Simulation summary

Q: What does r2SCAN give for Cs3K2HgF9 (P-3m1)?
A: The average electron effective mass is 13.00 m_0.

Q: What does r2SCAN+rVV10 give for orthorhombic AgLaBaTe$_2$S (Cmcm, No. 63)?
A: The C$_{44}$ is 27.3 GPa, the C$_{55}$ is 25.1 GPa and the C$_{66}$ is 32.6 GPa.

Q: What does r2SCAN+rVV10 with HSE06 band edges give for interstitial I ($\mathrm{I_{i}}$) in rhombohedral ScI$_3$ (R$\bar{3}$, No. 148) (optimal growth conditions for forming the defect)?
A: The formation energy in the +1 charge state with the Fermi level at the valence band maximum is 1.81 eV, the formation energy in the 0 charge state with the Fermi level at the valence band maximum is 3.01 eV and the formation energy in the -1 charge state with the Fermi level at the valence band maximum is 4.68 eV.

Q: What does HSE06 give for tetragonal CoAgPO$_4$ (I$\bar{4}$, No. 82)?
A: The computed smallest direct gap is 3.81 eV.

Task: estimate the r2SCAN shifted to the HSE06 gap result for monoclinic NaNb$_2$O$_8$As (P2$_1$/c, No. 14).
Answer: photon energy hν at the 1 per micron onset of direct absorption 4.49 eV, computed offset of the absorption onset above the band gap 0.04 eV, photon energy hν at the 10 per micron onset of direct absorption 4.97 eV, direct-transition absorption coefficient α(589 nm) 0.00 per μm and ideal solar cell efficiency η (thickness L = 0.5 μm, direct absorption) 0.0 %

Task: estimate the r2SCAN+rVV10 shifted to the HSE06 gap result for triclinic GaSe$_2$ (P$\bar{1}$, No. 2).
Answer: computed offset of the absorption onset above the band gap 0.06 eV, photon energy hν at the 10 per micron onset of direct absorption 3.23 eV, direct-transition absorption coefficient α(589 nm) 5.0 per μm and ideal solar cell efficiency η (thickness L = 0.5 μm, direct absorption) 28.7 %

Task: estimate the r2SCAN result for tetragonal Zn$_2$RuZr (P4/mmm, No. 123).
Answer: E$_f$ -0.28 eV/atom

Q: What does r2SCAN give for monoclinic In$_2$MgCu$_2$S$_5$ (Cm, No. 8)?
A: The C$_{11}$ is 114 GPa, the C$_{12}$ is 38.6 GPa, the C$_{13}$ is 55.4 GPa, the C$_{22}$ is 117 GPa, the C$_{23}$ is 57.0 GPa and the C$_{33}$ is 93.8 GPa.

Q: What does r2SCAN give for tetragonal Cu$_2$Si (I4$_1$/amd, No. 141)?
A: The ρλ figure of merit along the worst transport axis is 12.5 ×10⁻¹⁶ Ω m².

Task: estimate the r2SCAN shifted to the HSE06 gap + SOC result for SrMgBiI (R-3m).
Answer: RI (long-wavelength limit) 2.65, ε$_∞$ 7.03, refractive index at 589 nm 3.09, long-wavelength birefringence 0.100, birefringence at 589 nm 0.133 and photon energy hν at the 1 per micron onset of direct absorption 1.57 eV

Task: estimate the r2SCAN result for tetragonal Ir$_4$HfY$_2$Si$_3$ (P$\bar{4}$m2, No. 115).
Answer: E$_f$ -1.12 eV/atom

Q: What does MACE-MPA-0 (machine-learned potential) give for CuHg2ScTe4 (Cm)?
A: The lowest optical phonon frequency at Γ (imaginary shown as negative) is 21.40 cm⁻¹.

Q: What does r2SCAN give for tetragonal GaPd$_4$Mg$_3$ (I4/mmm, No. 139)?
A: The absorption cross section per particle volume (C$_{abs}$/V) for a small sphere immersed in water, 400 to 700 nm is 34 μm²/μm³ and the absorption cross section per particle volume (C$_{abs}$/V) for a small sphere immersed in water, 700 to 1350 nm is 3.0 μm²/μm³.

Task: estimate the r2SCAN result for orthorhombic Sc$_2$SeS$_2$ (Immm, No. 71) (temp. 600 K).
Answer: a-axis lattice thermal conductivity of a single 100 nm grain 3.9 W/mK, intragranular κ$_{lat}$ along the b axis (grain size 100 nm) 3.2 W/mK and lattice thermal conductivity along the c axis within a single 100 nm grain 2.0 W/mK

Q: What does r2SCAN+rVV10 shifted to the HSE06 gap give for monoclinic C$_{17}$H$_{11}$CoN$_3$O$_4$ (Pc, No. 7)?
A: The photon energy hν at the 1 per micron onset of direct absorption is 3.32 eV, the computed offset of the absorption onset above the band gap is 0.03 eV, the photon energy hν at the 10 per micron onset of direct absorption is 4.07 eV, the direct-transition absorption coefficient α(589 nm) is 0.00 per μm and the ideal solar cell efficiency η (thickness L = 0.5 μm, direct absorption) is 1.9 %.

Q: What does r2SCAN give for a random substitutional alloy of Ti$_x$Mn$_{1-x}$B$_2$ (x = 0.25) (P6/mmm, No. 191)?
A: The atomic volume is 8.1 A^3/atom.

Task: estimate the rev-vdW-DF2 result for orthorhombic SnNbS$_4$ (Pmmn, No. 59).
Answer: atomic volume 21.5 A^3/atom

Q: What does r2SCAN with HSE06 band edges give for a TiC/In$_2$AsP(001) Schottky contact (remark: this method failed a lab check: a barrier's change between two contacts on one III–V crystal; this method failed a lab check: a barrier's change between two nitrides or other such compounds on Si or Ge)?
A: The Schottky barrier to the conduction band is -0.35 eV and the Schottky barrier to the valence band is 1.10 eV.

Q: What does r2SCAN0 give for hexagonal Sn$_3$Zr$_5$ (P6$_3$/mcm, No. 193)?
A: The atomic volume is 22.5 A^3/atom.

Q: What does r2SCAN give for cubic Eu$_4$LiB$_3$N$_6$ (Im$\bar{3}$m, No. 229)?
A: The compression modulus is 82 GPa.

Task: estimate the r2SCAN result for orthorhombic CoCrTi (Amm2, No. 38).
Answer: atomic volume 12.9 A^3/atom

Task: estimate the r2SCAN result for tetragonal NiFeV$_2$ (P4/mmm, No. 123).
Answer: imaginary part of the dielectric constant due to interband transitions at 3 eV 20 and imaginary part of the dielectric constant due to interband transitions at 5 eV 9.2

Task: estimate the r2SCAN+rVV10 shifted to the HSE06 gap result for orthorhombic C$_2$H$_6$O$_2$S (Cmcm, No. 63).
Answer: photon energy hν at the 1 per micron onset of direct absorption 8.07 eV, computed offset of the absorption onset above the band gap 0.08 eV, photon energy hν at the 10 per micron onset of direct absorption 8.59 eV, direct-transition absorption coefficient α(589 nm) 0.00 per μm and ideal solar cell efficiency η (thickness L = 0.5 μm, direct absorption) 0.0 %

Task: estimate the r2SCAN result for tetragonal Rh$_2$Hf$_2$La (I4/mmm, No. 139).
Answer: CIELAB lightness 76, CIELAB a* 1, color parameter b* 3 and C*$_{ab}$ 3

Q: What does PBEsol give for triclinic Sn$_3$Sr$_8$GeP$_8$ (P1, No. 1)?
A: The atomic volume is 26.6 A^3/atom.

Q: What does PBE0 give for monoclinic Li$_2$RbCs$_3$Sb$_2$ (Pm, No. 6)?
A: The computed band-gap energy is 2.06 eV.

Task: estimate the r2SCAN result for orthorhombic Rb$_2$MoO$_6$Se (Pnma, No. 62).
Answer: 1D u$_{rms}$(Rb) at 0 K 0.053 Å, 1D u$_{rms}$(Mo) at 0 K 0.037 Å, 1D u$_{rms}$(Se) at 0 K 0.047 Å and 1D u$_{rms}$(O) at 0 K 0.068 Å

Task: estimate the r2SCAN with the coupling to phonons result for tetragonal CdAg$_3$ (I4/mmm, No. 139).
Answer: linear specific heat coefficient at the r2SCAN level 3.01 mJ/(mol K²)

Q: What does PBEsol+DMFT give for orthorhombic Ga$_5$AlFe$_{10}$ (Immm, No. 71)?
A: The highest long-lived on-site d-electron moment in the paramagnetic (PM) phase is 1.841 μ_B and the max. instantaneous d moment is 2.352 μ_B.

Q: What does r2SCAN+U give for orthorhombic Ni$_2$CuAgF$_8$ (Cmmm, No. 65)?
A: The magnetic moment per atom is 0.17 Bohr magnetons per atom.

Task: estimate the r2SCAN shifted to the HSE06 gap result for triclinic PuCsBS$_4$ (P$\bar{1}$, No. 2).
Answer: RI (long-wavelength limit) 2.55, ε$_∞$ 6.48, refractive index at 589 nm 2.36, long-wavelength birefringence 0.386, birefringence at 589 nm 0.499 and photon energy hν at the 1 per micron onset of direct absorption 1.36 eV

Q: What does r2SCAN give for orthorhombic Zn$_5$Co$_6$V (Cmmm, No. 65)?
A: The plasma energy ħω_p is 2.84 eV, the root mean square (RMS) electron velocity on the Fermi surface is 2.81 ×10⁵ m/s, the ρ·λ is 18.0 ×10⁻¹⁶ Ω m², the smallest intraband plasma frequency is 1.89 eV, the maximum plasma frequency is 3.53 eV and the resistivity scaling figure of merit ρλ for the best axis is 12.1 ×10⁻¹⁶ Ω m².